First-principles data

| compound | theory | remark | result |
|---|---|---|---|
| a-SiYOxNy (Si:Y = 86:14, O:N = 28:72) | r2SCAN+rVV10 | a learned potential made the glass | mean Born charge (N) -2.42 e; mean Born charge (O) -2.08 e; mean Born charge (Si) 3.23 e; mean Born charge (Y) 3.70 e |
| amorphous Y2Hf2O7 | r2SCAN+rVV10 | a learned potential made the glass | mean Born charge (Hf) 4.82 e; mean Born charge (O) -2.47 e; mean Born charge (Y) 3.81 e |
| a-Al0.62B0.32Mg0.06O1.47 | r2SCAN+rVV10 | a learned potential made the glass | mean Born charge (Al) 2.76 e; mean Born charge (B) 2.19 e; mean Born charge (Mg) 2.07 e; mean Born charge (O) -1.72 e |
| amorphous Zn55In37Sn8 oxide | r2SCAN+rVV10 | a learned potential made the glass | mean Born charge (In) 3.19 e; mean Born charge (O) -2.10 e; mean Born charge (Sn) 3.86 e; mean Born charge (Zn) 2.12 e |
| a-Si-H-C (34 at.% H and 5 at.% C, balance Si, ρ = 2.059 g/cm³) | r2SCAN+rVV10 | a learned potential made the glass; the alloy has partly unmixed | mean Born charge (C) -0.40 e; mean Born charge (H) -0.27 e; mean Born charge (Si) 0.19 e |
| amorphous Al70Mg30 oxide | r2SCAN+rVV10 | a learned potential made the glass | mean Born charge (Al) 2.66 e; mean Born charge (Mg) 2.01 e; mean Born charge (O) -1.83 e |
| a-Y0.66Zr0.18Si0.09Hf0.07O1.67 | r2SCAN+rVV10 | a learned potential made the glass | mean Born charge (Hf) 4.69 e; mean Born charge (O) -2.38 e; mean Born charge (Si) 3.26 e; mean Born charge (Y) 3.75 e; mean Born charge (Zr) 4.80 e |
| amorphous TiO2 | r2SCAN+rVV10 | a learned potential made the glass | mean Born charge (O) -2.70 e; mean Born charge (Ti) 5.39 e |
| a-MgSiBAlOxNy (Mg:Si:B:Al = 35:30:27:8, O:N = 80:20) | r2SCAN+rVV10 | a learned potential made the glass | mean Born charge (Al) 2.67 e; mean Born charge (B) 2.02 e; mean Born charge (Mg) 2.04 e; mean Born charge (N) -2.03 e; mean Born charge (O) -1.73 e; mean Born charge (Si) 3.06 e |
| amorphous Si77Y18Ca5 oxynitride with 43% N | r2SCAN+rVV10 | a learned potential made the glass | mean Born charge (Ca) 2.49 e; mean Born charge (N) -2.29 e; mean Born charge (O) -1.97 e; mean Born charge (Si) 3.18 e; mean Born charge (Y) 3.62 e |
| a-Hf0.6Zr0.4Ox | r2SCAN+rVV10 | a learned potential made the glass | mean Born charge (Hf) 5.07 e; mean Born charge (O) -2.55 e; mean Born charge (Zr) 5.14 e |
| amorphous Hf52Si28La14Ti6 oxide | r2SCAN+rVV10 | a learned potential made the glass | mean Born charge (Hf) 4.81 e; mean Born charge (La) 4.21 e; mean Born charge (O) -2.25 e; mean Born charge (Si) 3.47 e; mean Born charge (Ti) 4.56 e |
| a-N-Si-H (30.8 at.% Si and 25.8 at.% H, balance N, ρ = 2.3 g/cm³) | r2SCAN+rVV10 | a learned potential made the glass | mean Born charge (H) 0.08 e; mean Born charge (N) -2.17 e; mean Born charge (Si) 2.98 e |